{"formula": "hexagonal NbVRuC", "sg": "P-6m2", "xc": "SCAN+rVV10", "unit cell volume (8 atoms) [Å³]": 99.35}
{"formula": "trigonal Fe3CoPdMn", "sg": "P3m1", "xc": "DFT-r2SCAN", "unit cell volume (6 atoms) [Å³]": 76.57}
{"formula": "hexagonal iron monophosphide", "sg": "P63/mmc", "xc": "MACE-MPA-0 (machine-learned potential)", "remark": "doubtful: it relaxed to a cell whose proportions differ from the given one's by over 8%", "unit cell volume [Å³]": 44.81, "number of atoms in the cell": 4}
{"formula": "cubic LiMgPtP", "sg": "F-43m", "xc": "DFT-PBEsol", "unit cell volume (Z = 4) [Å³]": 225.0}
{"formula": "Ag2CuSn2", "sg": "I4mm", "xc": "vdW-DF3-opt1", "unit cell volume [Å³]": 193.7, "number of formula units Z": 2}
{"formula": "rhombohedral BaSr4O5", "sg": "R-3m", "xc": "DFT-r2SCAN", "unit cell volume (hexagonal axes, 30 atoms) [Å³]": 538.2, "volume per atom [Å³]": 17.94}
{"formula": "rhombohedral Sb2Se2Te", "sg": "R3m", "xc": "HSE06+D3", "unit cell volume (hexagonal axes, 15 atoms) [Å³]": 428.2}
{"formula": "orthorhombic AlBNAs", "sg": "Pmm2", "xc": "DFT-PBEsol", "unit cell volume (Z = 1) [Å³]": 48.60}
{"formula": "monoclinic La2Ir2Si", "sg": "C2/c", "xc": "DFT-r2SCAN", "unit cell volume [Å³]": 434.6, "number of formula units Z": 4}
{"formula": "trigonal TaSi4C5", "sg": "P3m1", "xc": "GFN1-xTB (tight binding)", "unit cell volume (Z = 1) [Å³]": 117.9, "volume per atom [Å³]": 11.79}
{"formula": "Sb2S2Se", "sg": "Pnnm", "xc": "PET-OMAD-S+D3(BJ) (machine-learned potential)", "unit cell volume [Å³]": 248.4, "number of formula units Z": 2, "volume per atom [Å³]": 24.84}
{"formula": "cubic tantalum", "sg": "Im-3m", "xc": "DFT-PBE", "unit cell volume [Å³]": 36.58, "number of atoms in the cell": 2}
{"formula": "cubic potassium metaborate", "sg": "Fd-3m", "xc": "PET-OMat-S (machine-learned potential)", "unit cell volume [Å³]": 333.0, "number of formula units Z": 8}
{"formula": "Fe4NiPt3", "sg": "C2/m", "xc": "DFT-r2SCAN", "unit cell volume [Å³]": 212.6, "number of formula units Z": 2}
{"formula": "monoclinic CdZn2PBr3", "sg": "Pm", "xc": "r2SCAN+rVV10", "unit cell volume (7 atoms) [Å³]": 188.9}
{"formula": "orthorhombic Na3ZnO(PO4)", "sg": "Pna21", "xc": "DFT-r2SCAN", "unit cell volume (40 atoms) [Å³]": 520.0}
{"formula": "Sn4GeSi3", "sg": "Cm", "xc": "SG4", "unit cell volume [Å³]": 433.9, "number of formula units Z": 2, "volume per atom [Å³]": 27.12}
{"formula": "cubic LiCa2Mg", "sg": "Fm-3m", "xc": "DFT-r2SCAN", "unit cell volume [Å³]": 510.6, "number of atoms in the cell": 16}
{"formula": "triclinic Rb2Li2SiO4", "sg": "P-1", "xc": "DFT-r2SCAN", "unit cell volume (Z = 2) [Å³]": 255.6, "volume per atom [Å³]": 14.20}
{"formula": "monoclinic Sc3Co2", "sg": "C2/m", "xc": "DFT-r2SCAN", "unit cell volume [Å³]": 361.8, "number of formula units Z": 4}
{"formula": "cubic HfIrCuSn", "sg": "F-43m", "xc": "DFT-r2SCAN", "unit cell volume [Å³]": 266.6, "number of formula units Z": 4}
{"formula": "fergusonite YNbO4", "sg": "C2/c", "xc": "DFT-HSE06", "unit cell volume (24 atoms) [Å³]": 293.5}
{"formula": "tetragonal MnPdPt2", "sg": "P4/mmm", "xc": "DFT-r2SCAN", "unit cell volume [Å³]": 59.56, "number of atoms in the cell": 4, "volume per atom [Å³]": 14.89}
{"formula": "YTaO4", "sg": "I41md", "xc": "DFT-PBEsol", "unit cell volume (Z = 4) [Å³]": 313.4, "volume per atom [Å³]": 13.06}